Computed values

compound; symmetry; functional; result
Sr2InBiP; P2_1/m; r2SCAN+rVV10; "quadrupole coupling size (Bi) 424 MHz; highest NQR line (Bi) 70.6 MHz; field gradient Vzz (P) 5.87 ×10²¹ V/m²; field gradient's asymmetry (P) 0.32"
Rb2MoCl6; R-3m; r2SCAN+U+rVV10; "quadrupole coupling size (Mo) 8.40 MHz; highest NQR line (Mo) 2.52 MHz; field gradient Vzz (Cl) 11.0 ×10²¹ V/m²; field gradient's asymmetry (Cl) 0.37; quadrupole coupling size (Cl) 21.6 MHz; highest NQR line (Cl) 11.1 MHz"